First-principles data

hübnerite (MnWO4), on the r2SCAN+U structure by HSE06 hybrid DFT (remark: on the structure from r²SCAN+U, of the electrons alone, at long wavelengths) → refractive index 2.17, birefringence 0.144 [observed: refractive index 2.22 (huebnerite, at 589 nm), size of the birefringence 0.13 (hübnerite, single crystal, at 589 nm)]